DFT results

compound; symmetry; system; method; result
Ba6Ir2Au; P-31m; 193Ir Mössbauer spectrum; DFT-r2SCAN; δIS (Ir, rel. to Ir metal) 3.14 mm/s
rhombohedral Rb₄Ce₃DyS₈; R3̄m, #166; -; r²SCAN+rVV10; E_f -2.14 eV/atom